DFT results

SrRh2F11 (I4/mcm) was studied in DFT-r2SCAN, where its energy above the convex hull equals 20 meV atom⁻¹, its cohesive energy Ec equals 3.79 eV atom⁻¹ and its ρ equals 3.92 g/cm³.

Within DFT-r2SCAN, Sm6TcO12 (R-3, rhombohedral) (remark: 4f levels left out) is found to have an energy above the convex hull of 6 meV atom⁻¹, a ρ of 7.21 g/cm³ and a net non-4f magnetic moment of 1 μB per formula unit.

Within DFT-r2SCAN, CsThReN4 (P2_1/m, monoclinic) is found to have an energy above the convex hull of 0.0 meV atom⁻¹, a cohesive energy Ec of 5.68 eV atom⁻¹, a ρ of 6.69 g/cm³ and a formation enthalpy with spin-orbit coupling of -0.906 eV atom⁻¹.

C15H17N3O4 (P-1, triclinic) was studied in r2SCAN+rVV10, where its energy above the convex hull equals 193 meV atom⁻¹, its cohesive energy Ec equals 4.90 eV atom⁻¹ and its ρ equals 1.43 g/cm³.